DFT-r2SCAN predicts that YRu2IrC in P4/mmm, No. 123 has an ε2^inter(3 eV) of 18 and an ε2^inter(5 eV) of 12.
DFT-r2SCAN gives Ca2PdPtGe4 in Amm2, No. 38 a principal component of the electric field gradient at the palladium site of -3.78 ×10²¹ V/m², a Pd quadrupolar coupling magnitude of 60.4 MHz and a highest Pd NQR frequency of 17.6 MHz.
r²SCAN+rVV10 predicts that Ba4Se2IBr in P2/m, No. 10 has a minimum barium–selenium bond distance d_min of 3.20 angstrom, a minimum barium–bromine bond distance d_min of 3.43 angstrom and a minimum barium–iodine bond distance d_min of 3.48 angstrom.
OFR2 gives RbPbRhF6 in F-43m (at 6 GPa) an effective mass of electrons of 0.91 mₑ.
DFT-r2SCAN predicts that AgAu6Sb in Fmmm has a mean imaginary part of the interband dielectric function from 800 to 2500 nm of 51.
r²SCAN+D3(BJ) gives Zr2GeAsTe2 in P-4m2, No. 115 an a-axis lattice constant of 3.889 angstrom, a length of lattice vector c of 8.639 angstrom, a crystallographic density Dx of 7.436 g/cm^3 and a mean nearest-neighbor separation of 2.860 angstrom.
r²SCAN+U gives CuNi2Ti3(PO4)6 in P1, No. 1 an energy above the ground-state hull of 36 meV/atom and a crystallographic density Dx of 3.46 g/cm^3.
MACE-MPA-0 (machine-learned potential) predicts that MgGeZn2SO3 in Pmm2, No. 25 has a highest zone-center phonon frequency of the computed cell of 555.3 1/cm.
DFT-r2SCAN predicts that Sr3Ge4Si2 in C2/m has an unscreened free-electron (Drude) plasma energy of 3.86 eV, a smallest principal Drude plasma energy ħω_p of 2.88 eV, a lowest plasmon frequency of 13.29 eV, a −ε1/ε2 at 633 nm of 0.12, a solar-weighted absorptance of an optically thick sample of 48 % and a visible light transmission (VLT) through a 10 nm film of 41 %.
r²SCAN+rVV10 with HSE06 band edges gives the CuInSe2(103)/ScVO4(101) heterojunction a hole barrier from the film into the substrate of 3.30 eV and an electron barrier from the substrate into the film of -0.10 eV.
PET-MAD-S 1.6+D3(BJ) (machine-learned potential) gives W2TiS5Te in Cm, No. 8 a cell volume per atom of 19.8 A^3/atom.
r²SCAN+rVV10 predicts that FeNi3(111)/InF3(0001) (remark: this method failed a lab check: work of separation) has an interface separation energy of 0.86 J/m².